Simulation summary

Within HSE06+SOC, positive charge carriers (holes) in 4H-Br2Cd is found to have a thermopower at 600 K for a doping level of 1e+18 cm⁻³ of 772 μV K⁻¹, a thermopower at 600 K for a doping level of 1e+19 cm⁻³ of 573 μV K⁻¹, a thermopower at 600 K for a doping level of 1e+20 cm⁻³ of 376 μV K⁻¹ and a thermopower at 600 K for a doping level of 1e+21 cm⁻³ of 188 μV K⁻¹. Cu2LuO4 [C2/c, No. 15] was studied in DFT-r2SCAN, where its maximum phonon frequency equals 665 1/cm, its maximum longitudinal phonon frequency at the Gamma point equals 663 1/cm, its ⟨ωph⟩ equals 349 1/cm, its Debye temperature from the first moment of the phonon density of states equals 670 K, its width of the widest forbidden frequency range between phonon bands equals 0 1/cm and its phonon zero-point energy EZP equals 65.0 meV/atom. GaO3Sc [Pnma, No. 62] (temperature: 300) was studied in DFT-r2SCAN, where its κL,c(300 K) from DFT (r2SCAN) + phonon BTE equals 4.81 W m-1 K-1. AuF6Li [R-3, No. 148] was studied in DFT-r2SCAN, where its electron effective mass for density of states calculations equals 27 mₑ, its 300 K effective density of conduction-band states NC equals 3.5e+21 cm⁻³, its energy of the next conduction band above the lowest one equals 0.00 eV, its hole effective mass equals 3.8 mₑ, its hole density-of-states effective mass equals 9.1 mₑ and its effective DOS Nv (T = 300 K) equals 6.9e+20 cm⁻³. Within DFT-r2SCAN, W at infinite dilution in AlB2-type Si2Y (remark: it replaces Si) is found to have a ΔH_sol at saturation of 1.75 eV, a misfit volume ΔV of 7.2 Å³ per solute atom and a strongest solute–vacancy binding energy among neighboring sites of -0.51 eV. AsITe [C2/m, No. 12] was studied in rev-vdW-DF2, where its ΔEf equals -0.27 eV atom⁻¹. Ag2Si3 [P-3m1] was studied in AM05, where its ΔEf equals 0.34 eV atom⁻¹. BaSr2In2O6 [I4mm] was studied in DFT-r2SCAN (remark: has imaginary modes), where its maximum imaginary frequency in the phonon spectrum (given as negative) equals -95 1/cm, its maximum phonon frequency equals 699 1/cm and its maximum longitudinal phonon frequency at the Gamma point equals 660 1/cm. O6TiV2 [Cm, No. 8] was studied in r2SCAN+U, where its me* equals 6.80 mₑ. Within DFT-r2SCAN, Zn4B6O12S [I-43m] is found to have a powder SHG coefficient of 0.69 pm/V, a maximum SHG coefficient d for parallel pump and harmonic polarizations of 0.95 pm/V, a refractive index n of 1.806 and a Miller's delta of 0.060 pm/V. HgPSbSn3 [P21/m, No. 11] was studied in r2SCAN+rVV10, where its ρ_calc equals 7.26 g/cm3, its formation energy with respect to competing phases equals 83 meV/atom, its energy of cohesion equals 2.86 eV atom⁻¹ and its DOS(EF) equals 0.30 per eV per atom. Te_{In} in In2MoO10Te2 [P21/c, No. 14] (site 4e at 0.18 0.74 0.13) was studied in DFT-HSE06, where its E(3+/1+) - E_VBM equals 1.38 eV and its E_CBM - E(3+/1+) equals 2.54 eV. Within DFT-r2SCAN, CaNiAs [I41md] is found to have a real part of the dielectric constant at a wavelength of 633 nm of -7.1 and an Im(ε) at 633 nm of 13. CrHfO6Sr2 [I4/m, No. 87] was studied in r2SCAN+U, where its first-neighbor distance r(Cr–O) equals 1.89 Å, its first-neighbor distance r(Hf–O) equals 2.06 Å and its first-neighbor distance r(Sr–O) equals 2.63 Å. Within Meep, on r2SCAN, Sc4Pb2C [I4/mmm] is found to have an extinction ratio of the wire grid at 193 nm of 11.3 dB and a transmittance of the wire-grid polariser at a wavelength of 193 nm of 28 %. Interstitial H in stannite Cu2CdSnSe4 [I-42m] was studied in DFT-HSE06, where its E(1+/0) - E_VBM equals 0.61 eV and its E_CBM - E(1+/0) equals 0.00 eV. AlBa2BiS5 [Cmc21, No. 36] was studied in DFT-HSE06, where its calculated bandgap energy equals 2.77 eV. α-Cu2P2O7 [C2/c] (at 300 K) was studied in DFT-r2SCAN, where its median group velocity of heat-carrying phonons along the direction of highest thermal conductivity equals 2.1 km/s. Rh4Si4Sr3 [Immm, No. 71] was studied in DFT-r2SCAN, where its CIE L* equals 79, its CIELAB a* equals -1, its b* equals 5 and its chroma C* equals 5. Within r2SCAN+rVV10, USn2F8 [C2/m] is found to have an average volume per atom of 14.3 Å³ per atom. AlBiO4 [P3121] was studied in SevenNet-0 (machine-learned potential), where its ΔEf equals -1.53 eV atom⁻¹. Within r2SCAN+rVV10 with HSE06 band edges, PtCoO2(0001) (R-3m) on a CaPtO3(110) (Cmcm) substrate (remark: this method failed a lab check: a barrier's change between two metals on one substrate) is found to have a Schottky barrier Φn of 2.16 eV and a Schottky barrier Φp of 0.953 eV. In7Rh4Y3 [C2/m, No. 12] was studied in DFT-r2SCAN, where its average volume per atom equals 21.4 Å³ per atom. Sn4YZr6 [R-3m, No. 166] was studied in DFT-r2SCAN, where its absorptive part ε2 of the interband dielectric function averaged from 800 to 2500 nm equals 36. Ba2Cl7Gd [P21/c, No. 14] was studied in r2SCAN+rVV10 shifted to the HSE06 gap, where its direct-transition absorption onset at α = 1 × 10⁴ cm⁻¹ equals 6.08 eV, its calculated blueshift of the absorption onset from the bandgap equals 0.11 eV, its direct-transition absorption onset at α = 10 × 10⁴ cm⁻¹ equals 7.62 eV, its α_dir(589 nm) equals 0.00 per μm and its ideal solar cell efficiency η (thickness L = 0.5 μm, direct absorption) equals 0.0 %. LiTe2TlZn [C2/m, No. 12] was studied in r2SCAN+rVV10, where its energy above the convex hull equals 42 meV/atom, its energy of cohesion equals 2.76 eV atom⁻¹, its ρ_calc equals 6.26 g/cm3 and its formation enthalpy with spin-orbit coupling equals -0.595 eV atom⁻¹. Within RPA@PBEsol, Ir3Rh [Pm-3m, No. 221] (remark: doubtful: it includes the strain energy of another functional's geometry) is found to have a ΔEf of -0.02 eV atom⁻¹. Within r2SCAN+rVV10, As2BaPt [Cm, No. 8] is found to have a mean Ba Bader volume of 27.4 Å³, a mean Pt Bader volume of 25.6 Å³ and a mean As Bader volume of 25.3 Å³. InPdPtY [P-3m1, No. 164] was studied in DFT-r2SCAN, where its elastic stiffness constant C11 equals 179 GPa, its elastic stiffness constant C12 equals 110 GPa, its elastic stiffness constant C13 equals 86.7 GPa, its elastic stiffness constant C33 equals 158 GPa, its elastic stiffness constant C44 equals 38.0 GPa and its elastic stiffness constant C14 equals 1.7 GPa. ordered SrTe0.25Se0.75 [P2/c, No. 13] was studied in r2SCAN+rVV10, where its energy above the convex hull equals 17 meV/atom, its energy of cohesion equals 4.58 eV atom⁻¹, its ρ_calc equals 4.63 g/cm3 and its formation enthalpy with spin-orbit coupling equals -2.281 eV atom⁻¹. Within r2SCAN+rVV10, Ti4Te5 [C2/c] (remark: the magnetic order is undecided) is found to have a net magnetization of 0.00 μ_B/atom. GeLa2MgO6 [R-3, No. 148] was studied in DFT-HSE06, where its calculated bandgap energy equals 6.01 eV.